Simulation summary

We ran r²SCAN+rVV10 on cubic ScNiSb(110) with a hexagonal V₂AlC(0001) overlayer and found that its shortest distance across is 2.50 Å and its interface dipole is 1.07 eV.